First-principles data

| Compound | Space group | Functional | Result |
|---|---|---|---|
| Au₂ScMg | Fm3̄m | r2SCAN | volume of the conventional unit cell 293.9 Å³; number of formula units Z 4 |
| MgAg₂F₄ | Cmmm | HSE06 | volume of the conventional unit cell (14 atoms) 229.0 Å³ |